According to DFT-r2SCAN, rhombohedral IrMn3Zr2 [R-3m, rhombohedral] (remark: metallic, and in good metals electrons carry most of the heat) has a B/G of 1.42, a P-wave velocity V_P of 5.21 km s⁻¹, a speed of sound (transverse waves) of 3.14 km s⁻¹, a v_m of 3.47 km s⁻¹, a Θ_D of 407 K and a minimum phonon thermal conductivity of 0.99 W/m-K.
According to r2SCAN+U, triclinic W3Bi17O34 [P1, triclinic] has a B/G of 1.78, a P-wave velocity V_P of 3.16 km s⁻¹, a speed of sound (transverse waves) of 1.79 km s⁻¹, a v_m of 1.99 km s⁻¹, a Θ_D of 234 K and a minimum phonon thermal conductivity of 0.59 W/m-K.